- monoclinic rubidium ozonide (#14): SevenNet-0 (machine-learned potential) unit cell volume (Z = 4) 304.9 Å³